Calculated properties

Sr2TaMoO6 (P21/c) by r²SCAN => Weiss constant θ -428 K
La2NiMnO6 (Fm-3m) by r²SCAN => Weiss constant θ 507 K, magnon bandwidth W 323 meV [experiment: LaMn0.5Ni0.5O3 (alloy, orthorhombic, Pnma): Curie-Weiss temperature 300 K]